Computed values

C16H12N6Pd (P21/c, monoclinic) / hybrid DFT (HSE06) / computed least direct gap: 3.31 eV / computed band gap with spin-orbit coupling: 3.28 eV